formula & space group & case & method & remark & result \\
\hline
rhombohedral CaMg3Cu8 intermetallic & R3m & - & r²SCAN & - & interband ε2 (3 eV) 7.7; interband ε2 (5 eV) 4.2 \\
monoclinic iron tantalum oxide (FeTaO4) & P2/c & (011) slab, O-terminated, with Fe beneath, from the bulk band edges & r²SCAN+U & - & surface ionization energy 6.84 eV \\
triclinic silver indium fluoride (Ag4InF7) & P-1 & - & r²SCAN & - & electrons per atom (filled shells, Ag 4d) 9.9; band centre from the valence band top (filled shells, Ag 4d) -1.83 eV; electrons per atom (filled shells, In 5s) 0.4; band centre from the valence band top (filled shells, In 5s) -6.83 eV; electrons per atom (filled shells, In 5p) 0.5; band centre from the valence band top (filled shells, In 5p) -5.06 eV \\
monoclinic magnesium selenide (MgSe) & Cm & - & r²SCAN+rVV10 & - & hole mass (harmonic mean over directions) 0.609 m_e \\
monoclinic LiTl(SeO4)2 & C2/m & - & r²SCAN+SOC & - & valence spin splitting 0.00 meV; valence spin splitting coefficient α 0.00 eV Å; conduction spin splitting 0.00 meV; conduction spin splitting coefficient α 0.00 eV Å \\
trigonal AlB3P2As2 & P3m1 & ε_biax = +2% in the (0001) plane, all other strains zero & PET-OMat-S (machine-learned potential) & - & lowest optical phonon at the zone centre (negative if imaginary) 70.90 cm⁻¹ \\
ZrSbS4 & C2/m & - & r²SCAN+rVV10 & - & daylight through a 10 nm film 46 %; width of hyperbolic range 0.65 eV; mean interband ε2 from 800 to 2500 nm 0.66 \\
tetragonal Ta5Tc4Os intermetallic & P4/mmm & - & r²SCAN & - & formation energy -0.54 eV per atom \\
monoclinic Tl2YP2S7 & C2/c & - & HSE & - & computed band gap 3.10 eV \\
BaTl2 & P63/mmc & - & r²SCAN & - & plasma energy 1.8 eV; root mean square Fermi speed 0.64 ×10⁶ m/s; coupling weighted logarithmic mean phonon energy 6.9 meV; coupling weighted root mean square phonon energy 8.1 meV; lambda times mean square phonon energy 6.8 meV²; phonon energy below which half of lambda lies 8.0 meV \\
monoclinic lanthanum iridium platinum iodide (La4IrPtI2) & P2/m & - & r²SCAN+rVV10 & - & interband ε2 (3 eV) 6.1; interband ε2 (5 eV) 8.0 \\
Ni9Zn2Sn & P4/mmm & - & r²SCAN & - & field gradient Vzz (Zn) 0.27 ×10²¹ V/m²; field gradient's asymmetry (Zn) 0.00; quadrupole coupling size (Zn) 0.804 MHz; highest NQR line (Zn) 0.241 MHz; field gradient Vzz (Sn) 0.91 ×10²¹ V/m²; field gradient's asymmetry (Sn) 0.00 \\
triclinic bismuth titanium ruthenium oxide (Bi6Ti3RuO18) & P1 & - & r²SCAN & - & states at Fermi level with spin-orbit coupling 0.16 per eV per atom \\
hexagonal hafnium sulfide (Hf2S) & P6_3/mmc & (0001) biaxial strain, ε = -0.75% & GGA-PBEsol & doubtful & density of states within about 0.2 eV of the Fermi level 0.489 states/eV per atom \\
tetragonal lutetium cobalt iridium germanide (LuCoIrGe2) & I-4m2 & (001) biaxial strain, ε = -1.5% & r²SCAN+SOC & - & density of states within about 0.2 eV of the Fermi level 0.348 states/eV per atom; energy relative to the unstrained cell 6.342 meV/atom; mean in-plane stress, positive in tension -4.306 GPa \\
Ba2Zn2B6O13 & P-1 & (001) surface, ending in Zn over 2 O, from the bulk band edges & HSE & - & surface electron affinity 1.19 eV \\
YNi4Al & Cmmm & - & r²SCAN & - & plasma energy 4.0 eV; root mean square Fermi speed 0.41 ×10⁶ m/s; states of both spins at Fermi level 0.49 per eV per atom; electron phonon coupling lambda 0.18; transport electron phonon coupling 0.19; phonon energy below which half of the transport coupling lies 18 meV \\
Ba3Fe10SnO20 & C2/m & - & r²SCAN & - & density 4.93 g/cm³; energy above competing phases 8 meV/atom; cohesive energy 5.32 eV/atom \\
monoclinic barium lanthanum indium antimonide (Ba2LaIn2Sb4) & C2/m & - & r²SCAN+rVV10 & - & states at the Fermi level 0.38 per eV per atom \\
monoclinic Ag3IrCl6F2 & C2/m & - & HSE & - & sizes of the largest moments within atomic spheres (Ir) 0.36 μB; sizes of the largest moments within atomic spheres (Ag) 0.31 μB; sizes of the largest moments within atomic spheres (F) 0.17 μB \\
tetragonal thallium copper fluoride (Tl4Cu3F10) & I4/mmm & - & r²SCAN & - & net magnetic moment 0.18 μB per atom \\
tetragonal barium yttrium fluoride (Ba3Y2F12) & P4/mbm & calculated at 300 K & r²SCAN & - & frequency below which heat is carried (50%) 48 cm-1; frequency below which heat is carried (90%) 358 cm-1 \\
cuprite-type Ag2O & - & interstitial lithium atom (Li_i), in equilibrium with the host's decomposition products & r²SCAN with HSE06 band edges & - & formation energy with Fermi level in mid gap 1.46 eV \\
Lu2Zn17 & R-3m & - & r²SCAN & - & reflectance (450 nm) 67 %; reflectance (550 nm) 60 %; reflectance (633 nm) 60 %; reflectance (650 nm) 61 % \\